Calculations on tetragonal Cu3Sc3SiSe8 (space group P-4) with r²SCAN+SOC yield a cell volume (Z = 1) of 369.4 Å³. With r²SCAN+rVV10, we obtain for orthorhombic InTiO(PO4) (space group Pna2_1) a cell volume of 868.5 Å³, a number of formula units Z of 8 and a volume per atom of 13.57 Å³.